DFT results

HfTi6Sn [Amm2]; r²SCAN; Curie Weiss temperature 412 K